At the DFT-r2SCAN level, Nb2Pt3 (Immm, no. 71) shows an occupation n_4d per Nb atom of 4.2, a centre of gravity of the occupied Nb 4d states with respect to the Fermi energy of -2.82 eV, an occupation n_5d per Pt atom of 8.8 and a centre of gravity of the occupied Pt 5d states with respect to the Fermi energy of -3.97 eV.

At the r2SCAN+rVV10 level, C2HK5N4 (P4/ncc, no. 130) shows an occupation n_1s per H atom of 1.6 and an occupied H 1s band center relative to the valence band maximum of -0.62 eV.

At the DFT-r2SCAN level, Ti3CuC (Pm-3m, no. 221) shows an occupation n_3d per Ti atom of 2.8, a centre of gravity of the occupied Ti 3d states with respect to the Fermi energy of -1.88 eV, an occupation n_3d per Cu atom of 9.6, a centre of gravity of the occupied Cu 3d states with respect to the Fermi energy of -2.83 eV, an occupation n_2p per C atom of 3.5 and a centre of gravity of the occupied C 2p states with respect to the Fermi energy of -3.66 eV.

At the DFT-r2SCAN level, Sr2PtAu3Zn4 (P-4m2, no. 115) shows an occupation n_5d per Pt atom of 9.5, a centre of gravity of the occupied Pt 5d states with respect to the Fermi energy of -2.89 eV, an occupation n_5d per Au atom of 9.8, a centre of gravity of the occupied Au 5d states with respect to the Fermi energy of -4.94 eV, an occupation n_3d per Zn atom of 10 and a centre of gravity of the occupied Zn 3d states with respect to the Fermi energy of -7.48 eV.

At the DFT-r2SCAN level, Pu3PtIn3Ge2 (P-62m, no. 189) shows an occupation n_4p per Ge atom of 2.7 and a centre of gravity of the occupied Ge 4p states with respect to the Fermi energy of -2.69 eV.

At the DFT-r2SCAN level, CsZnBP2O8 (P-1) shows an occupation n_5p per Cs atom of 6.0, an occupied Cs 5p band center relative to the valence band maximum of -5.64 eV, an occupation n_3d per Zn atom of 9.9, an occupied Zn 3d band center relative to the valence band maximum of -3.51 eV, an occupation n_2p per B atom of 1.1 and an occupied B 2p band center relative to the valence band maximum of -6.75 eV.

At the DFT-r2SCAN level, Zn2MnPd2O8 (C2/m, no. 12) shows an occupation n_2p per O atom of 5.0 and an occupied O 2p band center relative to the valence band maximum of -3.54 eV.

According to DFT-r2SCAN, La2Au4Sn3Ge (P-4m2, no. 115) has an occupation n_5s per Sn atom of 1.5, a centre of gravity of the occupied Sn 5s states with respect to the Fermi energy of -7.78 eV, an occupation n_5p per Sn atom of 2.9, a centre of gravity of the occupied Sn 5p states with respect to the Fermi energy of -3.29 eV, an occupation n_4s per Ge atom of 1.6 and a centre of gravity of the occupied Ge 4s states with respect to the Fermi energy of -8.30 eV.

At the DFT-r2SCAN level, Nb6RuIn (Pm-3, no. 200) shows an occupation n_4d per Nb atom of 4.2, a centre of gravity of the occupied Nb 4d states with respect to the Fermi energy of -2.10 eV, an occupation n_4d per Ru atom of 7.2, a centre of gravity of the occupied Ru 4d states with respect to the Fermi energy of -2.66 eV, an occupation n_5s per In atom of 1.0 and a centre of gravity of the occupied In 5s states with respect to the Fermi energy of -6.87 eV.

According to r2SCAN+rVV10, Na2GaPaS5 (Cmc2_1, no. 36) has an occupation n_4s per Ga atom of 1.0, an occupied Ga 4s band center relative to the valence band maximum of -7.48 eV, an occupation n_4p per Ga atom of 1.7, an occupation n_6d per Pa atom of 2.7, an occupation n_5f per Pa atom of 1.6 and an occupied Pa 5f band center relative to the valence band maximum of -1.64 eV.

At the DFT-r2SCAN level, Pt6B (C2/c) shows an occupation n_5d per Pt atom of 9.0, a centre of gravity of the occupied Pt 5d states with respect to the Fermi energy of -3.25 eV, an occupation n_2p per B atom of 2.4 and a centre of gravity of the occupied B 2p states with respect to the Fermi energy of -6.06 eV.

At the r2SCAN+U level, Rb2NpI2Br4 (I4/mmm) shows an occupation n_4p per Rb atom of 6.0, an occupied Rb 4p band center relative to the valence band maximum of -9.94 eV, an occupation n_6d per Np atom of 2.3, an occupation n_5f per Np atom of 3.9, an occupied Np 5f band center relative to the valence band maximum of -1.03 eV and an occupation n_5p per I atom of 5.4.

At the DFT-r2SCAN level, Y12InGa6 (Im-3, no. 204) shows an occupation n_4d per Y atom of 1.9, a centre of gravity of the occupied Y 4d states with respect to the Fermi energy of -1.33 eV, an occupation n_5s per In atom of 1.2, a centre of gravity of the occupied In 5s states with respect to the Fermi energy of -5.69 eV, an occupation n_5p per In atom of 2.9 and a centre of gravity of the occupied In 5p states with respect to the Fermi energy of -1.63 eV.

According to DFT-r2SCAN, Ni4GaSn (Pmc2_1, no. 26) has an occupation n_5s per Sn atom of 1.4, a centre of gravity of the occupied Sn 5s states with respect to the Fermi energy of -8.60 eV, an occupation n_5p per Sn atom of 3.0 and a centre of gravity of the occupied Sn 5p states with respect to the Fermi energy of -4.42 eV.

At the DFT-r2SCAN level, SnTaS2 (P6_3/mmc, no. 194) shows an occupation n_5s per Sn atom of 1.7, a centre of gravity of the occupied Sn 5s states with respect to the Fermi energy of -6.57 eV, an occupation n_5p per Sn atom of 2.1, a centre of gravity of the occupied Sn 5p states with respect to the Fermi energy of -3.64 eV, an occupation n_5d per Ta atom of 4.0 and an occupation n_3p per S atom of 4.5.

At the DFT-r2SCAN level, Sr4Pt2Zn3 (C2/m, no. 12) shows an occupation n_5d per Pt atom of 9.5, a centre of gravity of the occupied Pt 5d states with respect to the Fermi energy of -3.15 eV, an occupation n_3d per Zn atom of 10 and a centre of gravity of the occupied Zn 3d states with respect to the Fermi energy of -7.33 eV.